Simulation summary

Crystal; Space group; Theory; Result
YInTe2; R-3m; SOGGA; "Hill shear modulus 23.32 GPa; polycrystalline Young's modulus (Hill) 56.65 GPa; c11 58.99 GPa; c12 12.59 GPa; c13 23.40 GPa; c33 63.19 GPa"
Co7Ni5; Pmm2; MACE-MPA-0 (machine-learned potential); "Hill shear modulus 108.7 GPa; polycrystalline Young's modulus (Hill) 278.6 GPa; Poisson's ratio (Voigt–Reuss–Hill average) 0.281; polycrystalline longitudinal sound velocity 6.327 km s⁻¹; transverse sound velocity vt of the polycrystalline aggregate 3.490 km s⁻¹; Debye characteristic temperature from elastic data 521.6 K"
YAg2Si2; I4/mmm; PET-OMat-S (machine-learned potential); "Hill shear modulus 48.57 GPa; polycrystalline Young's modulus (Hill) 125.0 GPa; c11 150.1 GPa; c12 64.41 GPa; c13 72.31 GPa; c33 163.0 GPa"